Calculations on schafarzikite-type zinc antimonite with r2SCAN yield a sum of the 0 K compliance matrix elements S11 and S12 of 11.2 1/TPa, a S13 at 0 K of -3.04 1/TPa and a S33 at 0 K of 9.26 1/TPa.